Simulation summary

| Compound | Space group | Method | Remark | Result |
|---|---|---|---|---|
| Ba₃MgAg₂ | P4/mmm, tetragonal | SevenNet-l3i5 (machine-learned potential) | - | volume of the unit cell (6 atoms) 230.3 Å³ |
| ScPdSn | F4̄3m, cubic | MACE-MPA-0 (machine-learned potential) | - | volume of the unit cell 268.0 Å³; number of formula units Z 4; volume per atom 22.33 Å³ |
| Ba4Zn3GeF16 | P1 | r²SCAN | - | volume of the unit cell 371.8 Å³; number of atoms in the cell 24 |
| ScTi₂Co₃ | P4/mmm, tetragonal | rVV10 | - | volume of the unit cell (6 atoms) 84.71 Å³; volume per atom 14.12 Å³ |
| VCo₂Ge | Fm3̄m, cubic | r²SCAN | - | volume of the unit cell (16 atoms) 187.5 Å³ |
| In₂AlN₂P | P3m1, trigonal | HISS | - | volume of the unit cell 197.0 Å³; number of atoms in the cell 12 |
| Tl₃Ce₂NdS₆ | C2/m, monoclinic | r2SCAN+rVV10 | - | volume of the unit cell (24 atoms) 671.3 Å³ |
| Ba₂PbTeO₆ | C2/m, monoclinic | HSE | - | volume of the unit cell 323.8 Å³; number of formula units Z 2 |
| W₂P₃ | P6₃/mmc, hexagonal | DFT-LDA | - | volume of the unit cell 152.6 Å³; number of atoms in the cell 10; volume per atom 15.26 Å³ |
| SrMoW₅S₈ | P1, triclinic | r²SCAN | doubtful: the cells may differ in a second way, such as a distortion that only some of them made, so their differences needn't come from the stated change | volume of the unit cell 290.7 Å³; number of atoms in the cell 15 |
| LiNi9O10 | P-1 | r²SCAN | - | volume of the unit cell 177.4 Å³; number of atoms in the cell 20 |
| ordered In₀.₇₅Al₀.₂₅As | Pmm2, orthorhombic | MS0 | - | volume of the unit cell 216.4 Å³; number of atoms in the cell 8 |